r2SCAN meta-GGA run on K₂S₂O₅ (P2₁/m, monoclinic) finished: elastic constant (C44) = 7.8 GPa, elastic constant (C55) = 9.1 GPa, elastic constant (C66) = 24.5 GPa, elastic constant (C15) = -3.1 GPa, elastic constant (C25) = 0.2 GPa, elastic constant (C35) = -7.0 GPa
HSE06 hybrid DFT run on Mg₂HgZnSe₄ (I-42m, tetragonal) finished: theoretical least direct gap = 2.09 eV, theoretical band gap with spin-orbit coupling = 1.96 eV, density = 5.00 g/cm³, energy above competing phases = 11 meV/atom
r2SCAN+rVV10 run on Sr₂Bi₂O₂Te₃ (C2/m, monoclinic), neutral O vacancy (V_O), O-rich finished: unrelaxed formation energy = 4.27 eV, change of net moment = 0.0 μB
r2SCAN meta-GGA run on Ag₃TaO₄ (C2/c, monoclinic) finished: theoretical least direct gap with spin-orbit coupling = 1.50 eV
r2SCAN meta-GGA run on Ir₃Fe₃Pd (Cmcm, orthorhombic) finished: lattice constant a = 3.866 Å, lattice constant b = 25.43 Å, lattice constant c = 3.879 Å, density = 14.81 g/cm³, mean distance to the nearest neighbour = 2.573 Å, shortest distance from Pd to its first shell of neighbours = 2.600 Å
r2SCAN meta-GGA run on CsSO3F (P21/c) finished: highest polar longitudinal frequency = 1334 cm-1
r2SCAN meta-GGA run on Ra2AcIrO6 (R-3) finished: sizes of spin moments (with spin-orbit coupling, Ir) = 0.78 μB, net spin moment (with spin-orbit coupling) = 1.78 μB per formula unit
HSEsol run on BaHAt (P4/nmm, tetragonal), (100)-oriented surface, 9.4 Å film finished: surface electron affinity = 1.46 eV
r2SCAN meta-GGA run on MgRh6As4 (P-6m2) (remark: without LO-TO splitting) finished: highest zone-center phonon = 284 cm-1
r2SCAN+SOC run on Ag₃PO₄ (C2/c, monoclinic), holes (remark: The undoped crystal's own electrons and holes change the coefficient by 10 μV/K or more up to 10¹⁸ per cm³ at 600 K and up to 10¹⁹ at 900 K, and the second set's often at heavier doping and lower temperature too. Those values, of which some even have their sign reversed, hang on the gap, and on giving electrons and holes the same relaxation time. r2SCAN usually makes a gap too narrow. HSE06 gives these bands a gap of 1.76 eV) finished: highest power factor over relaxation time (300 K) = 11 ×10¹⁰ W/(m K² s), highest power factor over relaxation time (600 K) = 20 ×10¹⁰ W/(m K² s), highest power factor over relaxation time (900 K) = 23 ×10¹⁰ W/(m K² s)
r2SCAN+rVV10 run on Cs₃RbNa₂Bi₂ (P3m1, trigonal) finished: field gradient Vzz (Rb) = -0.74 ×10²¹ V/m², field gradient's asymmetry (Rb) = 0.00, quadrupole coupling size (Rb) = 2.40 MHz, highest NQR line (Rb) = 1.20 MHz
a search for surface states (r2SCAN) run on SiO(SO4) (P212121) finished: theoretical part of the gap that surface states fill = 1.14 eV, theoretical reach of filled surface states into the gap = 1.14 eV, theoretical reach of empty surface states into the gap = 0.00 eV